Crystal & Symmetry & Method & Remark & Threshold energy for direct absorption of 1 per micrometer [eV] & Calculated absorption edge offset above E$_{g}$ [eV] & Threshold energy for direct absorption of 10 per micrometer [eV] & Optical absorption coefficient for vertical transitions at a wavelength of 589 nm [per μm] & Ideal solar cell efficiency for a 0.5 μm thick absorber with direct absorption only [%] \\
\hline
LaSnSbO6 & P312 & r2SCAN shifted to the HSE06 gap & - & 5.44 & 0.40 & 5.97 & 0.00 & 0.0 \\
YPbLiF$_{6}$ & P$\bar{3}$1c, no. 163 & r2SCAN shifted to the HSE06 gap+SOC & - & 6.17 & 0.02 & 6.25 & 0.00 & 0.0 \\
InLiF$_{4}$ & Pbcn, no. 60 & r2SCAN shifted to the HSE06 gap & - & 6.77 & 0.14 & 7.72 & 0.00 & 0.0 \\
HfAgRbF$_{6}$ & P$\bar{3}$1c, no. 163 & r2SCAN shifted to the HSE06 gap & - & 7.64 & 2.27 & 7.67 & 0.00 & 0.0 \\
KIF4 & I4/mcm & r2SCAN shifted to the HSE06 gap & - & 4.88 & 0.37 & 6.49 & 0.00 & 0.0 \\
V$_{2}$BiCs$_{3}$O$_{8}$ & P$\bar{3}$m1, no. 164 & r2SCAN shifted to the HSE06 gap+SOC & - & 4.25 & 0.03 & 4.25 & 0.00 & 0.0 \\
Na$_{2}$SHBr & P2$_{1}$/m, no. 11 & r2SCAN shifted to the HSE06 gap & - & 4.70 & 0.21 & 5.86 & 0.00 & 0.0 \\
praseodymium cuprate (Pr$_{2}$CuO$_{4}$) & Cmce, no. 64 & r2SCAN shifted to the HSE06 gap & 4f levels left out & 3.52 & 0.18 & 3.63 & 0.00 & 1.1 \\
PdMg$_{2}$F$_{8}$ & C2/m, no. 12 & r2SCAN shifted to the HSE06 gap & - & 4.26 & 0.12 & 5.31 & 0.00 & 0.0 \\
CaHfTeO6 & P-31c & r2SCAN shifted to the HSE06 gap & - & 5.36 & 0.37 & 5.90 & 0.00 & 0.0 \\
C14H9LaN2O10 & P-1 & r2SCAN+rVV10 shifted to the HSE06 gap & - & 3.54 & 0.13 & 3.55 & 0.00 & 1.1 \\
Li3MnFeO6 & C2 & r2SCAN+U shifted to the HSE06 gap & - & 2.96 & 0.26 & 3.04 & 0.00 & 4.6 \\
TlMgPO$_{4}$·6H$_{2}$O & Pmn2$_{1}$, no. 31 & r2SCAN shifted to the HSE06 gap+SOC & - & 5.82 & 0.11 & 5.88 & 0.00 & 0.0 \\
C$_{12}$H$_{11}$CdCl$_{2}$N$_{5}$O$_{3}$ & P$\bar{1}$, no. 2 & r2SCAN+rVV10 shifted to the HSE06 gap & - & 3.24 & 0.03 & 3.41 & 0.00 & 2.6 \\
Zn$_{2}$SrK$_{2}$H$_{8}$ & R$\bar{3}$m, no. 166 & r2SCAN shifted to the HSE06 gap & - & 5.16 & 0.20 & 5.19 & 0.00 & 0.0 \\
CdPbCaO$_{2}$Cl$_{2}$ & Cm, no. 8 & r2SCAN shifted to the HSE06 gap & - & 4.14 & 0.09 & 4.76 & 0.00 & 0.0 \\